Simulation summary

Experimentally, As2O5 (P212121) has a cohesive energy of 4.0329 eV per atom (0 K). Within diffusion Monte Carlo, As2O5 in P212121 (on the r2SCAN structure) is found to have a cohesive energy of 4.14 eV per atom.
Heusler Co2MnSi in Fm-3m was studied in r2SCAN+rVV10, where its cohesive energy equals 5.08 eV per atom.